Computed values

crystal	space group	case	method	remark	result
Sc3Ni2Al	P4/mmm, No. 123	-	r2SCAN meta-GGA	-	atomic volume 16.9 A^3/atom
ZnMn4F10	R-3m	-	r2SCAN+U	-	B/G 3.55; compressional wave velocity 5.93 km/s; transverse sound velocity 2.68 km/s; average acoustic velocity 3.03 km/s; T_Debye 402 K; minimum lattice thermal conductivity κ_min 1.2 W/(m K)
BaCaZnTe3	Cmcm, No. 63	mobile electrons	HSE06 with spin–orbit coupling	-	thermopower at room temperature for a doping level of 1e+18 cm⁻³ -384 uV/K; thermopower at room temperature for a doping level of 1e+19 cm⁻³ -196 uV/K; thermopower at room temperature for a doping level of 1e+20 cm⁻³ -61 uV/K
BaCrFeP2O8	R3	-	r2SCAN meta-GGA	-	atomic volume 12.1 A^3/atom
ScMo6S8	R-3, No. 148	-	r2SCAN meta-GGA	-	bare plasma frequency ωpl 1.59 eV; rms electron group velocity at EF 2.33 ×10⁵ m/s; ρ0 × λ 46.0 ×10⁻¹⁶ Ω m²; min. plasma freq. 1.07 eV; largest intraband plasma frequency 2.31 eV; best-axis ρλ 21.9 ×10⁻¹⁶ Ω m²
SrTi2O5	Pmmn, No. 59	(111) face	r2SCAN meta-GGA	-	surface energy σ 0.91 J m⁻²
V5WMo2	Pbam, No. 55	-	r2SCAN meta-GGA	-	hyperbolic window width 0.00 eV; average interband ε₂ between 800 and 2500 nm 68
Ga2TeSe4	I4/m, No. 87	T = 600 K	r2SCAN+rVV10	-	frequency at 50% cumulative lattice thermal conductivity for 100 nm grains 47 cm-1; frequency at 90% cumulative lattice thermal conductivity for 100 nm grains 131 cm-1
TaCrPt2	P4/mmm, No. 123	-	r2SCAN meta-GGA	-	resistivity × MFP, worst axis 10.9 ×10⁻¹⁶ Ω m²; spin polarization of the current -44 %
zinc-blende indium phosphide	F-43m, No. 216	beryllium dopant on an indium site neighboring a beryllium dopant on an indium site (Be_In–Be_In)	HSE06 hybrid DFT	-	association energy (positive = bound) for Be_In^{1-} + Be_In^{1-} -> (Be_In-Be_In)^{2-} -0.39 eV
Sr2Rh4ZnGe3	P-4m2, No. 115	-	r2SCAN meta-GGA	-	imaginary part of the dielectric constant due to interband transitions at 0.5 eV 70; imaginary part of the dielectric constant due to interband transitions at 0.75 eV 48; imaginary part of the dielectric constant due to interband transitions at 1 eV 34; imaginary part of the dielectric constant due to interband transitions at 1.25 eV 28; imaginary part of the dielectric constant due to interband transitions at 1.5 eV 22; imaginary part of the dielectric constant due to interband transitions at 2 eV 17
Zr11Co4In9	Cmmm, No. 65	-	r2SCAN meta-GGA	-	magnetic moment per atom 0.00 μB per atom
NiAl (nickel monoaluminide)	Pmmn, No. 59	-	BEEF-vdW	without LO-TO splitting	maximum zone-center phonon frequency (no LO-TO splitting) 374 cm-1
PdSnTe3	C2/m, No. 12	-	r2SCAN+rVV10	-	energy above the ground-state hull 119 meV/atom; cohesive energy 3.29 eV/atom; ρ_calc 6.20 g/cm³; spin-orbit-corrected formation energy per atom -0.197 eV/atom
Be2Ge2AsP3	C2	-	r2SCAN meta-GGA	-	average electron effective mass 0.42 m_0
zinc-blende gallium phosphide	-	sulfur dopant on a phosphorus site neighboring the phosphorus vacancy (S_P–V_P)	HSE06 hybrid DFT	S_P–v_P(-2) can rearrange into a lower defect; S_P–v_P can rearrange into a lower defect; shallow levels aren't counted	q_min (most negative stable charge) -2 e